Hf₂Ta₂Al₃ (10-11) [No. 191], half a plane of Al termination above Ta
functional: r2SCAN meta-GGA
displacement of surface aluminum atoms away from the middle of the slab: -0.06 angstrom

tetragonal MgSiAs₂(101)/cubic TiCoSb(110)
functional: r²SCAN+rVV10 with HSE06 band edges
VBO (MgSiAs₂ − TiCoSb): -0.36 eV
CBO (MgSiAs₂ − TiCoSb): 0.00 eV

La₂MgCo₉ [No. 160]
functional: r2SCAN meta-GGA
mean Bader charge on lanthanum atoms: 1.25 e
mean Bader charge on magnesium atoms: 1.52 e
mean Bader charge on cobalt atoms: -0.45 e

AgGaTeS [No. 9]
functional: HSE06 hybrid DFT
computed energy gap: 1.63 eV